Calculated properties

According to r²SCAN+rVV10, NbPtTe4 (P2/m, No. 10) has a DOS within ~0.2 eV of EF of 0.634 states/eV per atom. At the DFT-r2SCAN level, Mg5NiAu4 (P4/mmm, No. 123) shows an intensity reflection coefficient at 450 nm of 81 %, an intensity reflection coefficient at 550 nm of 80 %, an intensity reflection coefficient at 633 nm of 80 % and an intensity reflection coefficient at 650 nm of 80 %. When PuRh3 (Pm-3m) is measured, the band gap is 0 eV (AuCu3 type, metallic, no gap). At the HSE03 level, PuRh3 (Pm-3m, No. 221) shows a calculated band gap of 0.00 eV. At the r²SCAN+U level, Sr2YCu2MnO7 (Ima2) shows an electric field gradient Vzz at Sr of -4.49 ×10²¹ V/m², a quadrupole asymmetry parameter for strontium of 0.14, a Sr quadrupolar coupling magnitude of 33.1 MHz, a frequency of the uppermost Sr NQR line of 5.51 MHz, an electric field gradient Vzz at Y of -2.39 ×10²¹ V/m² and a quadrupole asymmetry parameter for yttrium of 0.01. At the r²SCAN + SOC level, hole transport in BaLaGaS4 (P2_1/m, No. 11) shows a Seebeck coefficient (1e+18 cm⁻³ doping, 600 K) of 622 uV/K, a Seebeck coefficient (1e+19 cm⁻³ doping, 600 K) of 424 uV/K, a Seebeck coefficient (1e+20 cm⁻³ doping, 600 K) of 230 uV/K and a Seebeck coefficient (1e+21 cm⁻³ doping, 600 K) of 62 uV/K. According to DFT-r2SCAN, CoZnGa (Pmmm, No. 47) has a Zn quadrupolar coupling magnitude of 31.8 MHz, a frequency of the uppermost Zn NQR line of 9.00 MHz, an electric field gradient Vzz at Ga of 15.5 ×10²¹ V/m², a quadrupole asymmetry parameter for gallium of 0.70, a Ga quadrupolar coupling magnitude of 63.9 MHz and a frequency of the uppermost Ga NQR line of 34.5 MHz. At the DFT-r2SCAN level, ZnB9N (R-3m) shows a shear modulus G of 164 GPa, a modulus of elasticity of 393 GPa, a Poisson's ratio of 0.20, a mass density of 3.42 g/cc, a bulk modulus under hydrostatic loading of 217 GPa and a universal anisotropy of 0.19. At the DFT-r2SCAN level, BaSr3Ag4 (Pm) shows a volume per atom of 32.7 Å³/atom.